| formula | symmetry | functional | result |
|---|---|---|---|
| In₂CrTe₄ | P3̄m1 | r2SCAN+rVV10 | band center ε_5s − EF of occupied Te states -12.03 eV; number of 5p electrons per tellurium atom in filled states 4.4; band center ε_5p − EF of occupied Te states -3.51 eV |
| LaVAs₃ | Pbcm | DFT (r2SCAN) | band center ε_4s − EF of occupied As states -10.85 eV; number of 4p electrons per arsenic atom in filled states 3.5; band center ε_4p − EF of occupied As states -3.01 eV |
| BaCaLa₂Se₄ | P2/m | r2SCAN+rVV10 | band center ε_4p − EF of occupied Se states -4.14 eV |
| Cu₃Ga₄Se₈ | P4̄ | DFT (r2SCAN) | band center ε_4p − EF of occupied Se states -3.08 eV |
| Yb2ZnS4 | Pnma | DFT (r2SCAN) | band center ε_3p − EF of occupied S states -1.86 eV |
| LaAs₂ (lanthanum diarsenide) | Cmce | r2SCAN+rVV10 | band center ε_4p − EF of occupied As states -2.24 eV |
| InSn2Bi | P4/mmm | r2SCAN+rVV10 | band center ε_5p − EF of occupied Sn states -3.25 eV; number of 6s electrons per bismuth atom in filled states 1.8; band center ε_6s − EF of occupied Bi states -10.79 eV; number of 6p electrons per bismuth atom in filled states 3.0; band center ε_6p − EF of occupied Bi states -3.04 eV |
| UPSe | P4/nmm | DFT (r2SCAN) | band center ε_4p − EF of occupied Se states -3.41 eV |
| Y6SbP2Te3 | C2/m | r2SCAN+rVV10 | band center ε_3p − EF of occupied P states -3.40 eV; number of 5s electrons per tellurium atom in filled states 1.6; band center ε_5s − EF of occupied Te states -12.34 eV; number of 5p electrons per tellurium atom in filled states 4.6; band center ε_5p − EF of occupied Te states -3.96 eV |
| La8Sb3Te4Se | R-3m | r2SCAN+rVV10 | band center ε_5p − EF of occupied Sb states -2.50 eV; number of 5s electrons per tellurium atom in filled states 1.6; band center ε_5s − EF of occupied Te states -12.11 eV; number of 5p electrons per tellurium atom in filled states 4.4; band center ε_5p − EF of occupied Te states -3.87 eV; number of 4p electrons per selenium atom in filled states 4.5 |
| Y₆PtAs₂Se₃ | C2/m | DFT (r2SCAN) | band center ε_4p − EF of occupied As states -3.10 eV; number of 4p electrons per selenium atom in filled states 4.7; band center ε_4p − EF of occupied Se states -4.59 eV |